Task: estimate the rVV10 result for LaCoGe (space group P4/nmm) ((001) biaxial strain, ε∥ = -2.25%, ε⊥ = 0) (remark: doubtful).
Answer: energy relative to the unstrained cell 12.36 meV/atom

Q: What does PET-OMat-S (machine-learned potential) give for Ag₃AsS₄ (space group Pmn2₁) (under biaxial strain of -1% in the (100) plane)?
A: The energy relative to the unstrained cell is 0.963 meV/atom and the mean in-plane stress, positive in tension is -0.689 GPa.

Task: estimate the MS1 result for BeMgZn₂S₄ (space group P4̄2m) (under biaxial strain of -1% in the (100) plane).
Answer: energy relative to the unstrained cell 1.446 meV/atom and mean in-plane stress, positive in tension -1.108 GPa

Task: estimate the MACE-MPA-0 (machine-learned potential) result for MnFe₃Si₄ (space group R3) (under biaxial strain of +0.8% in the (0001) plane).
Answer: energy relative to the unstrained cell 1.564 meV/atom and mean in-plane stress, positive in tension 2.794 GPa